Computed values

compound & symmetry & theory & result \\
\hline
Ba2 O6 Sb1 & Fm$\bar{3}$m & DFT-PBEsol & unit cell volume 565.3 Å³; number of atoms in the cell 36 \\
Zr3N2 & R-3m & DFT-r2SCAN & unit cell volume (hexagonal axes) 218.4 Å³; number of atoms in the cell 15 \\
LaIr2AsSi & I4mm & LAK & unit cell volume (Z = 2) 184.2 Å³ \\
SrAuSb & F-43m & DFT-HSE06 & unit cell volume (Z = 4) 343.9 Å³ \\
Co3 Rh1 Ru3 & R3m & PET-OMat-S (machine-learned potential) & unit cell volume (hexagonal axes) 267.9 Å³; number of formula units Z 3 \\
Ru1 W3 & Fm$\bar{3}$m & DFT (LDA) & unit cell volume (Z = 4) 238.4 Å³; volume per atom 14.90 Å³ \\
Ag3PSe4 & I-4 & vdW-DF-cx & unit cell volume 339.5 Å³; number of atoms in the cell 16 \\
Co9 Nd1 Si2 & I4$_{1}$/amd & DFT-r2SCAN & unit cell volume (Z = 4) 599.0 Å³ \\
Ba1 Ce2 O6 Sr1 & P2$_{1}$/m & DFT-r2SCAN & unit cell volume 331.6 Å³; number of formula units Z 2 \\
Al & Fm$\bar{3}$m & SCAN & unit cell volume 64.16 Å³; number of atoms in the cell 4 \\
calcite-type ZnCO$_{3}$ & - & DFT (LDA) & unit cell volume (hexagonal axes, Z = 6) 270.9 Å³ \\
B1 Li1 O2 & P2$_{1}$/c & PET-OMat (a learned potential that was trained on PBE), at its own relaxed structure and not DFT's & unit cell volume (Z = 4) 156.0 Å³ \\